Calculated properties

When AgSb (Cmcm, orthorhombic) is calculated with r²SCAN+rVV10, the N(E_F) with SOC is 0.36 per eV per atom. When Hf3Rh4Si4 (Immm) is calculated with r2SCAN, the N(E_F) with SOC is 0.45 per eV per atom and the cohesive energy E_c including the spin-orbit interaction is 6.29 eV atom⁻¹. When Mg2Ir2Zn3 (C2/m, monoclinic) is calculated with r2SCAN, the N(E_F) with SOC is 0.25 per eV per atom and the cohesive energy E_c including the spin-orbit interaction is 3.25 eV atom⁻¹. When YbPu(BO3)2 (R-3, rhombohedral) is calculated with r2SCAN, the N(E_F) with SOC is 1.03 per eV per atom. When Mg4RhAu2 (R-3m) is calculated with r2SCAN, the N(E_F) with SOC is 0.38 per eV per atom. We ran r2SCAN on MnAu2Sn6 (Immm, orthorhombic) and found that its N(E_F) with SOC is 0.37 per eV per atom. We ran r²SCAN+rVV10 on Sb4Se3 (R-3m, rhombohedral) and found that its N(E_F) with SOC is 0.07 per eV per atom. We ran r²SCAN+rVV10 on Na2PuCuSb2 (Pmc2_1, orthorhombic) and found that its N(E_F) with SOC is 0.14 per eV per atom. When Rh3PdPt3 (R-3) is calculated with r2SCAN, the N(E_F) with SOC is 1.37 per eV per atom. When Hf4C2Sb (Cmcm, orthorhombic) is calculated with r2SCAN, the N(E_F) with SOC is 0.26 per eV per atom. We ran r2SCAN on LaAuZnAl2 (I-4m2, tetragonal) and found that its N(E_F) with SOC is 0.36 per eV per atom. When V2Te (P4/nmm, tetragonal) is calculated with r²SCAN+rVV10, the N(E_F) with SOC is 0.55 per eV per atom. When CaBi2O5 (Cmcm, orthorhombic) is calculated with r2SCAN, the N(E_F) with SOC is 0.26 per eV per atom. When Sr2Mg6Au3 (P-62m, hexagonal) is calculated with r2SCAN, the N(E_F) with SOC is 0.48 per eV per atom. When LaAuAl2 (Cmcm, orthorhombic) is calculated with r2SCAN, the N(E_F) with SOC is 0.22 per eV per atom. When Nb6CoSn2 (P-62m, hexagonal) is calculated with r2SCAN, the N(E_F) with SOC is 0.49 per eV per atom.